Simulation summary

| Crystal | Symmetry | System | Method | Remark | Result | experiment |
|---|---|---|---|---|---|---|
| HfNb2RuN4 | P3m1 | - | HSE06 | - | DOS near EF (about ±0.2 eV) 0.130 states/eV per atom | - |
| ordered In0.6Ga0.4Te | I4/mmm | (110)-oriented surface, 9.1 Å film | HSE12 | doubtful | DOS near EF (about ±0.2 eV) 0.320 states/eV per atom | - |
| Nb2VMn3 | P4/mmm | +3% biaxial strain in the (110) plane, other dimensions held | SOGGA | - | DOS near EF (about ±0.2 eV) 0.407 states/eV per atom; energy relative to the unstrained structure 37.21 meV per atom; mean in-plane normal stress in the tension-positive convention 14.63 GPa | - |
| HfZr2NbS8 | C2/m | atomically thin sheet, 2 layers | r²SCAN+D3(BJ) | - | DOS near EF (about ±0.2 eV) 0.320 states/eV per atom | - |
| TiAu4 | I4/m | +1.5% uniaxial strain along [100], other dimensions held | r²SCAN | - | DOS near EF (about ±0.2 eV) 0.648 states/eV per atom; energy relative to the unstrained structure 2.292 meV per atom; uniaxial tensile stress (negative in compression) 2.843 GPa | - |
| Zr3CuAl3Ge2 | P-62m | - | PBEsol | doubtful: the average over energy may be far from the value at the Fermi level itself, and can even change the other way | DOS near EF (about ±0.2 eV) 0.335 states/eV per atom | - |
| Mn2PtGe | P4/mmm | - | MS-B86bl | - | DOS near EF (about ±0.2 eV) 0.656 states/eV per atom; mean Fermi velocity ⟨vF⟩ 2.896 10⁵ m/s; electron spin polarization in an energy window around EF -0.73 %; largest single-site spin moment (m_max) 2.838 μ_B | - |
| CaPdPtGa2 | I-4m2 | on the lattice of CaPdCuGa2 | SCAN | - | DOS near EF (about ±0.2 eV) 0.463 states/eV per atom | - |
| Hf4Pt3Co | Pm | - | rMS-RPBEl | - | DOS near EF (about ±0.2 eV) 0.560 states/eV per atom | - |
| MgInSnBi | P4mm | (110) surface, 14.6 Å film | PBEsol | doubtful | DOS near EF (about ±0.2 eV) 0.438 states/eV per atom | - |
| LiYCu2P2 | P-3m1 | - | r²SCAN+rVV10 | - | DOS near EF (about ±0.2 eV) 0.059 states/eV per atom | - |
| LaSnSe | P4/nmm | (100) surface, 12.5 Å film | BEEF-vdW | - | DOS near EF (about ±0.2 eV) 0.602 states/eV per atom | - |
| Mg3NbAu4 | P4/mmm | - | LDA | - | DOS near EF (about ±0.2 eV) 0.398 states/eV per atom | - |
| LaPtSn | P-6m2 | -2.4% biaxial strain in the (11-20) plane | HSEsol | - | DOS near EF (about ±0.2 eV) 0.296 states/eV per atom; mean Fermi velocity ⟨vF⟩ 6.408 10⁵ m/s; mean in-plane normal stress in the tension-positive convention -2.801 GPa | - |
| V3Ru | Fm-3m | - | HISS | - | DOS near EF (about ±0.2 eV) 0.473 states/eV per atom; mean Fermi velocity ⟨vF⟩ 5.994 10⁵ m/s | - |
| MgYCu2 | P63/mmc | - | HSE06 | - | DOS near EF (about ±0.2 eV) 0.566 states/eV per atom | - |
| K2MgCoH6 | P-3m1 | - | LDA | - | DOS near EF (about ±0.2 eV) 0.245 states/eV per atom | - |
| RhCo7 | Fm-3m | +4.5% biaxial strain in the (001) plane | SOGGA | - | DOS near EF (about ±0.2 eV) 1.241 states/eV per atom; electron spin polarization in an energy window around EF -66.30 %; largest single-site spin moment (m_max) 1.805 μ_B | - |
| W2MoSi6 | Fmmm | - | HISS | - | DOS near EF (about ±0.2 eV) 0.047 states/eV per atom | - |
| LaScNiCu | Amm2 | - | v2-sregTM | - | DOS near EF (about ±0.2 eV) 0.855 states/eV per atom | - |
| MnAu4 | I4/m | - | r²SCAN | - | DOS near EF (about ±0.2 eV) 0.288 states/eV per atom; electron spin polarization in an energy window around EF -6.40 %; largest single-site spin moment (m_max) 4.360 μ_B | ordered moment = 4.15 μB (for Mn, ordered alloy) |
| YLa | P-3m1 | - | r²SCAN | doubtful | DOS near EF (about ±0.2 eV) 1.813 states/eV per atom; mean Fermi velocity ⟨vF⟩ 2.022 10⁵ m/s | - |
| Ni2GaGe | P63/mmc | - | HSE06 | - | DOS near EF (about ±0.2 eV) 0.230 states/eV per atom | - |
| In2S2Te | Immm | - | v2-sregTM | - | DOS near EF (about ±0.2 eV) 0.213 states/eV per atom | - |